{"compound": "InP(110) with a BaF2(110) overlayer", "method": "r²SCAN+rVV10", "work of separation [J/m²]": 0.67, "shortest distance across [Å]": 2.23, "interface dipole [eV]": -2.70}
{"compound": "CuSrBaO3", "space_group": "No. 44", "method": "r²SCAN", "nearest neighbours (Cu–O) [Å]": 1.91, "nearest neighbours (Sr–O) [Å]": 2.56, "nearest neighbours (Ba–O) [Å]": 2.62}
{"compound": "Pb2Pt", "space_group": "No. 225", "method": "r²SCAN", "shear modulus [GPa]": 16, "Young's modulus [GPa]": 45}
{"compound": "β-krypton difluoride", "system": "at 1.5 GPa", "method": "r²SCAN+rVV10", "lowest optical phonon at the zone centre (negative if imaginary) [cm⁻¹]": 36.05}
{"compound": "ZnPb6Te7", "space_group": "No. 139", "method": "PBEsol", "hole mass (harmonic mean over directions) [m_e]": 0.182}
{"compound": "BiSn2In2", "space_group": "No. 139", "method": "r²SCAN+rVV10", "electrons per atom (filled shells, In 5s)": 1.5, "band centre from the Fermi level (filled shells, In 5s) [eV]": -4.31, "electrons per atom (filled shells, In 5p)": 1.6, "electrons per atom (filled shells, Sn 5s)": 1.6, "band centre from the Fermi level (filled shells, Sn 5s) [eV]": -6.52, "electrons per atom (filled shells, Sn 5p)": 2.3}
{"compound": "RhNbTe4", "space_group": "No. 31", "method": "r²SCAN+rVV10", "calculated band gap [eV]": 0.0}
{"compound": "CaSrP2", "space_group": "No. 189", "method": "r²SCAN+rVV10", "mean on site force constant (Sr) [N/m]": 90, "mean on site force constant (Ca) [N/m]": 85, "mean on site force constant (P) [N/m]": 114}
{"compound": "Ba2Li2AsP (111) surface", "space_group": "No. 59", "method": "r²SCAN", "surface energy [J/m²]": 0.6}
{"compound": "Zr2CrPt", "space_group": "P4/mmm", "method": "r²SCAN", "magnetisation [T]": 0.11, "spin polarisation at Fermi level [%]": -39}
{"compound": "AlPd12Y4", "space_group": "No. 229", "method": "r²SCAN", "wavelength (dip in reflectance) [nm]": 650, "reflectance (dip in reflectance) [%]": 54}
{"compound": "Ag8Y3 (100) surface", "space_group": "No. 12", "system": "9.1 Å film", "method": "HISS", "remark": "doubtful: it includes the strain energy of another functional's geometry", "surface energy [J/m²]": 1.1}
{"compound": "SnIn4Mg", "space_group": "No. 187", "method": "r²SCAN", "states at the Fermi level [per eV per atom]": 0.44}
{"compound": "BiAsSe3", "space_group": "P21/m", "method": "HSE06", "calculated band gap [eV]": 0.7}
{"compound": "PtSi on Si(111), with segregated Y", "method": "r²SCAN", "interface energy [J/m²]": 0.21}
{"compound": "Au2EuSrSb2", "space_group": "No. 164", "method": "r²SCAN+rVV10", "net moment [μB per atom]": 1.2}
{"compound": "Sr3GeN3", "space_group": "No. 148", "method": "r²SCAN", "distance to the next valence band [eV]": 0.89}
{"compound": "WTlLu5O12", "space_group": "No. 1", "method": "LDA", "remark": "doubtful", "hole mass (harmonic mean over directions) [m_e]": 1.527}
{"compound": "CuTlFr2F6", "space_group": "No. 225", "method": "r²SCAN", "net moment [μB per atom]": 0.0}
{"compound": "AlZnAg2", "space_group": "No. 44", "method": "r²SCAN", "interband ε2 (0.5 eV)": 21, "interband ε2 (0.75 eV)": 24, "interband ε2 (1 eV)": 21, "interband ε2 (1.25 eV)": 18, "interband ε2 (1.5 eV)": 25, "interband ε2 (2 eV)": 25}
{"compound": "Rb2H7P3O9", "space_group": "No. 2", "system": "p-type transport", "method": "r²SCAN+SOC", "remark": "The holes are so heavy that they may hop rather than move in bands, which the calculation assumes", "Seebeck coefficient at 300 K (doping 1e+18 per cm³) [μV/K]": 759, "Seebeck coefficient at 300 K (doping 1e+19 per cm³) [μV/K]": 561, "Seebeck coefficient at 300 K (doping 1e+20 per cm³) [μV/K]": 362, "Seebeck coefficient at 300 K (doping 1e+21 per cm³) [μV/K]": 162}
{"compound": "CaMg11Al", "space_group": "C2/m", "method": "r²SCAN", "shear modulus [GPa]": 27, "Young's modulus [GPa]": 65}
{"compound": "VCdTlBr6", "space_group": "No. 5", "method": "r²SCAN+U+rVV10", "hole mass (at 20° from [101]) [m_e]": 1.2, "hole mass (at 20° from [10−1]) [m_e]": 2.7, "hole mass (along b) [m_e]": 3.7}
{"compound": "ZnLi2N2H2", "space_group": "No. 60", "method": "r²SCAN", "field gradient Vzz (Zn) [×10²¹ V/m²]": -3.95, "field gradient's asymmetry (Zn)": 0.00, "quadrupole coupling size (Zn) [MHz]": 11.6, "highest NQR line (Zn) [MHz]": 3.49, "field gradient Vzz (N) [×10²¹ V/m²]": 4.95, "field gradient's asymmetry (N)": 0.99}